When hexagonal Rb6KO4 (space group #186) is calculated with HSE06, the maximum absolute site-projected moment within O spheres is 0.48 μ_B.
When monoclinic CrV2Se6 (space group #12) is calculated with r²SCAN+rVV10, the Fermi-level DOS projected onto Cr 3d orbitals (per eV per Cr atom) is 0.32, the Fermi-level DOS projected onto V 3d orbitals (per eV per V atom) is 0.82 and the Fermi-level DOS projected onto Se 4p orbitals (per eV per Se atom) is 0.18.
We ran r²SCAN+rVV10 with HSE06 band edges on P42/nmc HgI2 (001) covered by P63mc BeO (10-10) and found that its ΔE_v (BeO relative to HgI2) is -1.72 eV and its ΔE_c (BeO relative to HgI2) is 6.11 eV.
When hexagonal WH (space group #194) is calculated with r2SCAN, the bulk modulus K is 316 GPa.
We ran r²SCANh on monoclinic CdInGeSb3 (space group #4) and found that its volume is 33.8 Å^3/atom.
When the (110) facet of tetragonal Ti2FeIr (space group #123) (4.2 Å slab) is calculated with PBEsol, the WF is 4.39 eV.
We ran r²SCAN+rVV10 on cubic Fr2LaInBr6 (space group #225) and found that its splitting of the top two valence bands is 2.07 eV.
When monoclinic Hf2PtAu6 (space group #12) is calculated with r2SCAN, the EFG asymmetry parameter η at the Hf site is 0.42.